DFT results

r2SCAN+U gives Sr3LaCo4O12 (Pm) a volume of the unit cell of 240.6 Å³ and a number of formula units Z of 1.